First-principles data

Within r²SCAN, RuAsTe (space group P21/c) (600 K) is found to have a frequency ω at which the normalized cumulative κL reaches 50% of 74 1/cm and a frequency ω at which the normalized cumulative κL reaches 90% of 164 1/cm.